DFT results

1. Ag$_{2}$Ba$_{2}$O$_{3}$ [C2/m], N$_{\mathrm{O}}$: DFT (r2SCAN) defect electron-phonon coupling strength (Huang-Rhys S) 10.1